Simulation summary

Crystal & Symmetry & Case & Functional & Remark & Result \\
\hline
Ga$_{4}$Al$_{3}$ & P6$_{3}$/m, No. 176 & - & DFT-r2SCAN & - & V/N 18.6 A^3/atom \\
ordered Sn$_{1.5}$Ge$_{1.5}$Pb$_{2}$ & R3m, No. 160 & - & DFT-PBEsol & - & lowest Γ-point phonon frequency excluding acoustic modes (imaginary reported as negative) 16.17 cm^-1 \\
K$_{4}$BeP$_{2}$ & R$\bar{3}$m, No. 166 & $\mathrm{O_{P}}$ center, in the growth that favours it most & r²SCAN+rVV10 with HSE06 band edges & - & formation energy at the VBM for charge state +1 0.24 eV; formation energy at the VBM for charge state 0 1.76 eV; formation energy at the VBM for charge state -1 3.95 eV \\
4H-Ge & P63/mmc & -2.4% uniaxial strain along [11-20] & r²SCAN0 & - & theoretical minimum direct band gap 1.394 eV \\
ordered MnNi$_{2}$Ga$_{0.5}$Al$_{0.5}$ & P4/mmm, No. 123 & - & DFT-r2SCAN & - & V$_{zz}$ at the Ni nucleus -2.36 ×10²¹ V/m²; electric field gradient asymmetry η at the nickel nucleus 0.05; magnitude of e²qQ/h at the Ni site 9.26 MHz; highest-frequency Ni NQR line 4.63 MHz; V$_{zz}$ at the Ga nucleus 0.86 ×10²¹ V/m²; electric field gradient asymmetry η at the gallium nucleus 0.00 \\
Lu$_{3}$Y$_{13}$O$_{24}$ & P1, No. 1 & - & DFT-r2SCAN & - & largest component of the Pockels tensor 0.10 pm/V; largest product of the cubed refractive index and the Pockels coefficient 0.71 pm/V; maximum electro-optic figure of merit n³r/ε (ε along the field) 0.06 pm/V \\
MgB$_{2}$C$_{2}$ & Cmce, No. 64 & - & r²SCAN + spin-orbit coupling & The undoped crystal's own electrons and holes change the coefficient by 10 μV/K or more up to 10¹⁸ per cm³ at 900 K, and the second set's often at heavier doping and lower temperature too. Those values hang on the gap, and on giving electrons and holes the same relaxation time. r2SCAN usually makes a gap too narrow. HSE06 gives these bands a gap of 1.85 eV & σ$_{a}$/τ (undoped, 600 K) 8.2e-05 ×10¹⁸ per Ω m s; σ$_{a}$/τ (undoped, 900 K) 0.010 ×10¹⁸ per Ω m s; intrinsic electrical conductivity in the b direction divided by the relaxation time at 600 K 5.5e-05 ×10¹⁸ per Ω m s; intrinsic electrical conductivity in the b direction divided by the relaxation time at 900 K 0.0082 ×10¹⁸ per Ω m s; σ$_{cc}$/τ at zero doping and T = 600 K 1.4e-05 ×10¹⁸ per Ω m s; σ$_{cc}$/τ at zero doping and T = 900 K 0.0023 ×10¹⁸ per Ω m s \\
SrZnNiF$_{6}$ & P$\bar{3}$1c, No. 163 & (10$\bar{1}$0) surface plane, outermost layer Zn (out of ZnNi), subsurface a half layer of F, a half layer of F, Ni (out of ZnNi) and Sr$_{2}$F$_{4}$ & r²SCAN+U & - & theoretical surface band gap 4.62 eV \\
LaCo$_{2}$Ru & R$\bar{3}$m, No. 166 & - & DFT-r2SCAN & - & ε$_{1}$ at 633 nm 2.7; ε″(633 nm) 29 \\
NiGaCr$_{4}$S$_{8}$ & F$\bar{4}$3m, No. 216 & - & DFT-r2SCAN & - & phonon cut-off frequency ν$_{max}$ 407 cm^-1; highest zone-centre LO frequency 403 cm^-1; phonon band centre 253 cm^-1; Debye temp. (from avg. phonon frequency) 486 K; maximum phonon gap 9 cm^-1; E$_{ZPE}$ 47.1 meV per atom \\
LiInBr$_{4}$ & C2/m, No. 12 & - & r²SCAN+rVV10 & - & layer thickness between outermost atomic planes 3.16 Å; single-layer strain on separation from the parent crystal 0.0 %; interlayer distance in the bulk crystal 6.25 Å; closest interlayer contact distance 3.85 Å \\
Ag$_{2}$BiTe$_{3}$ & Cmcm, No. 63 & - & r²SCAN+rVV10 & - & width of the hyperbolic frequency range 0.00 eV; mean imaginary part of the interband dielectric function from 800 to 2500 nm 36 \\
PuGaSn & P6/mmm, No. 191 & 1 + 1 superlattice & PET-OMat-S (machine-learned potential) & - & compression modulus 57 GPa \\
CaH2 & P42/mnm & - & HSE12 & - & theoretical bandgap 4.44 eV \\
niningerite (magnesium sulfide) & - & $\mathrm{Vac_{S}}$ center & DFT-HSE06 & further charges may be stable & (+/2+) charge transition level above the VBM 2.07 eV; (+/2+) charge transition level below the CBM 1.74 eV; (0/+) charge transition level above the VBM 2.51 eV; (0/+) charge transition level below the CBM 1.30 eV \\
TiMo$_{2}$Se$_{6}$ & P3m1, No. 156 & -0.5% biaxial strain in the (0001) plane & DFT (LDA) & - & density of states N(E) averaged over approximately E$_{F}$ ± 0.2 eV 0.172 states/eV per atom; elastic strain energy 0.626 meV per atom; average in-plane stress (σ$_{xx}$ + σ$_{yy}$)/2 (tensile > 0) -1.030 GPa \\